Simulation summary

With r2SCAN+D3(BJ), we obtain for GaAlTe2Se (Cmc2_1, no. 36) a density of 5.324 g/cm³, a mean distance to the nearest neighbour of 2.509 Å, a lattice constant a of 3.988 Å, a lattice constant b of 20.87 Å, a lattice constant c of 6.459 Å and a mean distance from Se to its 3 nearest neighbours of 2.494 Å.
With r²SCAN, we obtain for Si2H2Se3 (P6_1, no. 169) a density of 2.86 g/cm³, an energy above competing phases of 15 meV/atom and a cohesive energy of 3.42 eV/atom.
Calculations on Ti3Se2S3Te (P1) with r2SCAN+D3(BJ) yield a density of 4.485 g/cm³, a mean distance to the nearest neighbour of 2.468 Å, a lattice constant a of 6.061 Å, a lattice constant b of 6.063 Å, a lattice constant c of 6.112 Å and a mean distance from S to its 3 nearest neighbours of 2.414 Å.
Calculations on NaCl-type SnSe with vdW-DF3-opt2 yield a density of 6.04 g/cm³, an energy above competing phases of -90 meV/atom and a states at Fermi level of 0.01 per eV per atom. In experiments on SnSe (orthorhombic distorted rock salt, Pnma), the density is 6.18 g/cm³ (300 K).
Calculations on TaW7Si16 (I4/mmm, no. 139) with r²SCAN yield a density of 9.80 g/cm³, an energy above competing phases of 12 meV/atom, a cohesive energy of 6.09 eV/atom and a states at Fermi level of 0.19 per eV per atom.
Calculations on amorphous Sb23As16Te61 with a learned potential yield a density of 5.853 g/cm³, a number density of 29.914 atoms/nm³ and a mean coordination of 2.953.
Calculations on Sr2AuGaS4 (C2/c, no. 15) (spin-restricted) with r²SCAN yield a density of 4.71 g/cm³ and a cohesive energy of 4.21 eV/atom.
Calculations on amorphous Ta74Sr21Hf5 oxide with r2SCAN+rVV10 (remark: a learned potential made the glass) yield a density of 7.284 g/cm³, a Young's modulus of 86.876 GPa, a mean coordination of the cations of 6.133, a mean bond length of 2.146 Å and a formation energy of -3.167 eV/atom.
Calculations on ScHfP2 (R-3m, no. 166) with r²SCAN yield a density of 6.499 g/cm³, a mean distance to the nearest neighbour of 2.627 Å, a lattice constant a of 3.715 Å, a lattice constant c of 18.31 Å and a mean distance from the Hf site to its 6 nearest neighbours of 2.623 Å.
With r²SCAN, we obtain for ScRuZnH6 (F-43m, no. 216) a density of 5.12 g/cm³, an energy above competing phases of 75 meV/atom, a cohesive energy of 3.11 eV/atom and a states at Fermi level of 0.45 per eV per atom.
With r²SCAN, we obtain for BaBe2(PO4)2 (P-3m1, no. 164) a density of 3.48 g/cm³, an energy above competing phases of -57 meV/atom and a cohesive energy of 5.94 eV/atom. Experiment gives BaBe2(PO4)2 (minjiangite, P6/mmm) a density of 3.49 g/cm³ (single crystal, calculated from X-ray cell).
Calculations on La2HfO4 (R-3m) with r²SCAN yield a density of 7.06 g/cm³, an energy above competing phases of 81 meV/atom, a cohesive energy of 7.06 eV/atom and a states at Fermi level of 0.06 per eV per atom.
With r2SCAN+rVV10, we obtain for MnAl3PS4 (P3m1, no. 156) a density of 2.76 g/cm³, an energy above competing phases of 114 meV/atom and a cohesive energy of 4.41 eV/atom.
Calculations on MnPdSi (Pnma, no. 62) with r²SCAN yield a density of 7.42 g/cm³.
Calculations on Al2SbTe (P-3m1) with r2SCAN+rVV10 yield a density of 4.12 g/cm³, an energy above competing phases of 46 meV/atom and a cohesive energy of 3.49 eV/atom.
Calculations on Ta4S (P4/nmm, no. 129) with r2SCAN+rVV10 yield a density of 14.44 g/cm³, an energy above competing phases of 30 meV/atom, a cohesive energy of 7.71 eV/atom and a states at Fermi level of 0.63 per eV per atom.